We ran r2SCAN + SOC on Y₃Rh₉Sn₃Si₂ (P-62m) (remark: The undoped crystal's own electrons and holes change the coefficient by 10 μV/K or more up to 10²¹ per cm³ at 300 K, up to 10²¹ at 600 K and up to 10²¹ at 900 K, and the second set's often at heavier doping and lower temperature too. Those values, of which some even have their sign reversed, hang on the overlap, and on giving electrons and holes the same relaxation time. HSE06 gives these bands no gap) and found that its thermoelectric power of the undoped crystal at 300 K is -7 uV/K, its thermoelectric power of the undoped crystal at 600 K is -11 uV/K and its thermoelectric power of the undoped crystal at 900 K is -12 uV/K.